Simulation summary

[GFN1-xTB (tight binding)] 3R-niobium disulphide (R3m), +0.5% biaxial strain in the (0001) plane (remark: doubtful: it relaxed to a cell whose proportions differ from the given one's by over 8%): lowest optical phonon at the zone centre (negative if imaginary) = 151.3 cm⁻¹
[PET-MAD-S 1.6 (machine-learned potential)] Rb2ScInBr6 (R-3): lowest optical phonon at the zone centre (negative if imaginary) = 20.27 cm⁻¹
[SevenNet-l3i5 (machine-learned potential)] magnesium metastannate (MgSnO3) (Pnma): lowest optical phonon at the zone centre (negative if imaginary) = -144.7 cm⁻¹
[rev-vdW-DF2] Zr3Se4Te2 (P-3m1), on the lattice of Sn3Se4Te2 (remark: doubtful: it relaxed to a cell whose proportions differ from the given one's by over 8%): lowest optical phonon at the zone centre (negative if imaginary) = 22.96 cm⁻¹
[PET-OMat-S (machine-learned potential)] Na2CdGeSe4 (I-42m): lowest optical phonon at the zone centre (negative if imaginary) = 42.81 cm⁻¹
[MACE-MPA-0 (machine-learned potential)] Rh3Co13 (Cmm2): lowest optical phonon at the zone centre (negative if imaginary) = 84.48 cm⁻¹
[PET-OMat-S (machine-learned potential)] Mo2SiP (P4mm): lowest optical phonon at the zone centre (negative if imaginary) = 189.3 cm⁻¹
[r2SCAN meta-GGA] Hf2ScN (P6_3/mmc), +1.2% uniaxial strain along [11-20]: lowest optical phonon at the zone centre (negative if imaginary) = 40.10 cm⁻¹